compound	space group	functional	energy gap E_g of the HSE06 starting point for one-shot GW [eV]
Ni(SCN)₂	C2/m, No. 12	DFT (HSE06)	2.96